{"compound": "V2TcO5", "space_group": "C2/c, monoclinic", "method": "r2SCAN+U", "volume [Å³/atom]": 11}
{"compound": "Ni8GeSi7", "space_group": "Cm", "system": "-1% biaxial strain in the (001) plane", "method": "DFT-PBEsol", "volume [Å³/atom]": 12}